Cu6GaGe [R-3m], (01-18) surface by r2SCAN meta-GGA -> work function 4.79 eV